First-principles data

Formula & Space group & Functional & Result \\
\hline
Zr4MoN4 & I4/m & MS-PBEl & unit cell volume (18 atoms) 229.6 Å³ \\
La2AgSi2 & P4/mbm & r2SCAN & conventional cell volume (Z = 2) 245.7 Å³ \\
Cd3Al2Se6 & R3 & MACE-MPA-0 (machine-learned potential) & unit cell volume (hexagonal axes, Z = 3) 951.7 Å³ \\
Hf3S2Se3Te & Cm & optPBE-vdW & volume of the unit cell 473.2 Å³; number of formula units Z 2 \\
Ti2HfCN2 & I4/mmm & PBE & unit-cell volume 128.0 Å³; number of formula units Z 2; volume per atom 10.66 Å³ \\
cerussite (lead carbonate) & - & r2SCAN & cell volume V 269.6 Å³; number of formula units Z 4; volume per atom 13.48 Å³ \\
Hf2Zr2NbN5 & R-3m & r2SCAN+SOC & unit cell volume (hexagonal axes) 348.5 Å³; number of atoms in the cell 30 \\
MnGeO2Br & P21/m & r2SCAN+U+rVV10 & unit cell volume (Z = 2) 165.9 Å³ \\
YNb3C3 & Cm & PBEsol & volume of the conventional unit cell (42 atoms) 568.7 Å³ \\
NbW6 & Fmmm & PET-OMAD-S (machine-learned potential) & unit cell volume (28 atoms) 446.1 Å³ \\
AlSe4Cl4 & Pca21 & HSE06 & volume of the unit cell 2339 Å³; number of atoms in the cell 72 \\
α-gallium germanium telluride & - & vdW-DF3-opt2 & unit cell volume (hexagonal axes) 505.3 Å³; number of atoms in the cell 18 \\
rock-salt SnSb & Fm-3m & PBEsol+D3(BJ) & cell volume V (Z = 4) 215.8 Å³ \\
half-Heusler MgPtSb & - & PBEsol & volume of the conventional unit cell (12 atoms) 247.5 Å³ \\
Al2NP & P3m1 & PBEsol & cell volume V (Z = 2) 120.2 Å³; volume per atom 15.02 Å³ \\
Ga6AsSb5 & Cm & r2SCAN & cell volume 666.9 Å³; number of formula units Z 2 \\